Calculated properties

With r2SCAN, we obtain for NiPt$_2$Ag$_2$ [I4/mmm] a total spin moment of 0.00 μB per formula unit.